First-principles data

[r2SCAN+rVV10] C7H5AgN4 (space group P21/c): occupation n_4d per Ag atom = 9.9, normalized first moment of the occupied Ag 4d projected density of states about the VBM = -1.40 eV, occupation n_2p per C atom = 2.8, normalized first moment of the occupied C 2p projected density of states about the VBM = -4.74 eV, occupation n_2p per N atom = 3.4, normalized first moment of the occupied N 2p projected density of states about the VBM = -4.52 eV